First-principles data

Within PBEsol, Au$_6$ZnCu$_2$ in P-1, #2 is found to have a conventional cell volume of 138.7 Å³, a number of formula units Z of 1 and a volume per atom of 15.41 Å³. Within r2SCAN, CoGe2 in I4/mcm is found to have a unit-cell volume of 164.4 Å³ and a number of atoms in the cell of 12. Within r2SCAN, Rb$_3$KMg$_2$H$_8$ in P-3m1, #164 is found to have a unit cell volume of 284.6 Å³ and a number of formula units Z of 1. Within PET-OMat-S+D3(BJ) (machine-learned potential), ThK2I2Br4 in C2/m, no. 12 is found to have a volume of the unit cell (Z = 2) of 763.9 Å³. Within PBEsol, half-Heusler YNiSb is found to have a volume of the unit cell of 246.7 Å³ and a number of atoms in the cell of 12. Within PET-OMat-S+D3(BJ) (machine-learned potential), AlInSe$_3$ in R3m, #160 is found to have a conventional cell volume (hexagonal axes) of 367.5 Å³ and a number of formula units Z of 3. NiFe2Sm in R-3m, no. 166 was studied in PBE, where its cell volume (hexagonal axes, 36 atoms) equals 558.7 Å³. Within r2SCAN, RuOsSi2 in P21 is found to have a volume of the conventional unit cell of 211.7 Å³ and a number of atoms in the cell of 16. Within r²SCAN+rVV10, PaNI in R-3m, #166 is found to have a unit cell volume (hexagonal axes, Z = 6) of 438.1 Å³ and a volume per atom of 24.34 Å³. Within PBEsol, Sr5Bi2OTe in P4/mmm is found to have a unit cell volume (9 atoms) of 291.9 Å³. Within PBE+U, CdFe$_2$B$_2$O$_7$ in R-3c, #167 is found to have a unit cell volume (hexagonal axes) of 1032 Å³ and a number of atoms in the cell of 72. YLuP$_2$O$_8$ in I-4m2, #119 was studied in PET-OMAD-S (machine-learned potential), where its volume of the unit cell equals 283.0 Å³ and its number of atoms in the cell equals 24.